Simulation summary

ordered In0.75Ga0.25P (P-4m2, no. 115) by DFT-PBE → unit-cell volume (8 atoms) 199.8 Å³
Cs2NaSbS4 (C2, no. 5) by r2SCAN+rVV10 → unit cell volume 544.6 Å³, number of formula units Z 2
Pt3AuSb8 (R-3, no. 148) by DFT-PBEsol → volume of the unit cell (hexagonal axes) 828.5 Å³, number of atoms in the cell 36
Hf4Cu4Ge2Si2Bi3Sb (Fmm2, no. 42) by PET-OMat-S (machine-learned potential) → conventional cell volume 1238 Å³, number of formula units Z 4
Zn2GeSe4 (I-42m, no. 121) by DFT (LDA) → unit cell volume (Z = 2) 322.6 Å³, volume per atom 23.04 Å³
MgLa2PtO6 (P21/c, no. 14) by MACE-MPA-0 (machine-learned potential) → unit cell volume 257.4 Å³, number of formula units Z 2
Mg5BeS3Te3 (Cm) by WC → cell volume V (24 atoms) 610.0 Å³
LaCN2F (Cmcm, no. 63) by DFT-PBEsol → unit cell volume 258.1 Å³, number of atoms in the cell 20, volume per atom 12.91 Å³
PbTaO3 (Pm-3m, no. 221) by DFT (r2SCAN) → unit cell volume (Z = 1) 66.36 Å³
orthorhombic BaBr2 by PET-OMAD-S (machine-learned potential) → cell volume 395.6 Å³, number of formula units Z 4
Ge5C (Imm2, no. 44) by r2SCAN-L → unit cell volume 227.9 Å³, number of atoms in the cell 12
Ti2Mg5 (R-3m) by MACE-MPA-0 (machine-learned potential) → unit cell volume (hexagonal axes, Z = 3) 439.6 Å³